CoGaO4Yb (R3m); r2SCAN+U shifted to the HSE06 gap; refractive index perpendicular to the c axis at 589 nm: 1.96; refractive index n_c at 589 nm: 2.00
cobalt blue (Al2CoO4), start: r²SCAN; DFT (r2SCAN); r2SCAN mean-field band gap underlying one-shot GW: 2.29 eV
X2-O5SiY2, neutral missing oxygen atom, Wyckoff site 8f, x = 0.2, y = 0.15, z = 0.68, O-rich chemical potential; r²SCAN; formation energy before geometry optimization: 6.56 eV; net moment change: 0.0 Bohr magnetons
dufrenoysite As2Pb2S5; r²SCAN; occupation n_3p per S atom: 4.5; sulfur 3p band centre (filled states only, valence band top at zero): -2.33 eV